mBEEF predicts that a Hg substitutional on Ag (Hg(Ag)) in Mg4PdAg2 (R-3m) (substitution level 1/8) has a density of states within about 0.4 eV of the Fermi level of 0.309 states/eV per atom.
BEEF-vdW gives Hg substituting for Ga in YCoGa (P31m) (1 in 9) (remark: doubtful: the cells may differ in a second way, such as a distortion that only some of them made, so their differences needn't come from the stated change) a density of states within about 0.4 eV of the Fermi level of 0.844 states/eV per atom.